Calculated properties

ordered Hf₀.₇₅Zr₀.₂₅N (Cmmm) | r2SCAN | conventional cell volume (16 atoms): 187.4 Å³ | volume per atom: 11.71 Å³
Tl₃Cs₂I₄Br (C2/m) | PBEsol | cell volume V: 910.4 Å³ | number of formula units Z: 2 | volume per atom: 45.52 Å³
rhombohedral TaBiBa₂O₆ | PBEsol | unit-cell volume (hexagonal axes): 466.3 Å³ | number of atoms in the cell: 30 | volume per atom: 15.54 Å³
thorium(IV) sulfide (P6̄2m) | r2SCAN | cell volume (Z = 3): 202.0 Å³
Cr3Si-type RhNb₃ | r2SCAN | cell volume V: 136.2 Å³ | number of formula units Z: 2
Bi₃Sb₃Se₄S₂ (P3m1) | rev-vdW-DF2 | unit cell volume: 336.4 Å³ | number of formula units Z: 1
BaI₂F₈ (I4̄) | r2SCAN | unit-cell volume (Z = 4): 847.9 Å³ | volume per atom: 19.27 Å³
Bi₂Na₃Cs₃ (P3m1) | HSE06 | conventional cell volume: 370.2 Å³ | number of formula units Z: 1 | volume per atom: 46.27 Å³
SnZrS₂Se₂ (Pm) | r2SCAN+rVV10 | unit-cell volume (6 atoms): 148.9 Å³
AlMn₄WNbSi (R3m) | r2SCAN+rVV10 | unit cell volume (hexagonal axes, 24 atoms): 298.8 Å³ | volume per atom: 12.45 Å³
In₉HgNa₇Se₁₈ (P312) | r2SCAN+rVV10 | volume of the conventional unit cell: 841.4 Å³ | number of atoms in the cell: 35 | volume per atom: 24.04 Å³
Li₆AsO₅I (F4̄3m) | r2SCAN | cell volume: 625.3 Å³ | number of formula units Z: 4
SrCaAuAg (Amm2) | r2SCAN | unit cell volume (Z = 2): 225.6 Å³ | volume per atom: 28.20 Å³
SnSb₃ (R3̄m) | PBEsol | unit cell volume (hexagonal axes): 696.5 Å³ | number of formula units Z: 6 | volume per atom: 29.02 Å³
TlAsO₂ (Cc) | r2SCAN+rVV10 | unit cell volume (Z = 4): 297.6 Å³ | volume per atom: 18.60 Å³
CuPt-ordered Ga2PAs (R3m) | GFN1-xTB (tight binding) | conventional cell volume (hexagonal axes): 277.9 Å³ | number of atoms in the cell: 12 | volume per atom: 23.16 Å³